DFT results

| Compound | Space group | System | Theory | Remark | Calculated energy gap [eV] |
|---|---|---|---|---|---|
| nickel zirconium oxide (NiZrO$_3$) | R$\bar{3}$, #148 | - | PBEsol0 | - | 5.3 |
| Sr$_2$Ba$_2$AsPH$_2$ | P2$_1$/m, #11 | - | DD-RSH-CAM with spin-orbit coupling | - | 1.7 |
| Ba$_4$SiGeO$_8$ | Pmn2$_1$, #31 | - | optB88-vdW | - | 4.4 |
| Cu-Ga compound Cu$_3$Ga | Pm$\bar{3}$m, #221 | - | HSE06 | - | 0.0 |
| mercury tin chloride (HgSnCl$_6$) | R$\bar{3}$, #148 | - | TM | - | 1.7 |
| ordered Sn$_{0.5}$Si$_{0.5}$C$_3$ | P3m1, #156 | - | HSE06 | - | 0.0 |
| VHf$_2$S$_3$Se$_3$ | Cm, #8 | free-standing 2D crystal, 1-layer | HSE06+D3(BJ) | doubtful | 0.4 |
| LiS | P63/mmc | - | MS1 | - | 1.8 |
| gadolinium aluminum fluoride (GdAlF$_6$) | Fm$\bar{3}$m, #225 | - | PBEsol | - | 4.6 |
| Co-Ag-Cu compound CoAg$_2$Cu | P4/mmm, #123 | - | HSE06 | - | 0.0 |
| CrSbI$_6$ | C2, #5 | - | r2SCAN+U+rVV10 | - | 0.8 |
| Rb6OBr4 | R-3c | - | HSE06 | - | 2.9 |
| CeIrAl4Ga2 | P4/mmm | - | mBEEF | - | 0.0 |
| kesterite-type SnMgCu$_2$Se$_4$ | - | - | HSE06 | - | 1.0 |
| strontium silver selenide (SrAg$_2$Se$_2$) | R$\bar{3}$m, #166 | - | r²SCAN | - | 0.4 |
| ordered Sr$_{0.5}$Ca$_{1.5}$Au | C2/m, #12 | - | r²SCAN | - | 0.0 |
| LaAgO2 | R-3m | - | HSE06 | - | 4.2 |
| manganese hafnium tantalum oxide (MnHfTaO$_6$) | P4$_2$nm, #102 | - | r2SCAN+U | - | 1.3 |
| manganese chromium selenide (MnCr$_2$Se$_4$) | Fd$\bar{3}$m, #227 | - | r²SCAN | - | 0.6 |
| titanium tantalum oxide (TiTaO$_4$) | Cmc2$_1$, #36 | - | PBEsol | - | 0.0 |
| 2H-TaLiS$_2$ | P6$_3$/mmc, #194 | -1.5% strain along [1$\bar{1}$00], no Poisson relaxation | HSE06@PBE | - | 1.1 |
| BiMnS$_2$Cl(0 1 0) surface | Pnma, #62 | 5.7 Å thick film | HSE06 | not the ground state | 1.5 |
| InSbCl$_6$ | P3, #143 | - | r2SCAN+rVV10 | - | 3.0 |
| ScPaSe4 | C2/m | - | HSE06 | - | 2.0 |